At the r2SCAN level, the (10-1) surface of Hf5NbC6 (C2/m) (ending in Hf5NbC6 over Hf5NbC6) shows an outer atoms move out from slab middle (C) of 0.00 Å, an outer atoms move out from slab middle (Hf) of -0.08 Å and an outer atoms move out from slab middle (Nb) of -0.19 Å.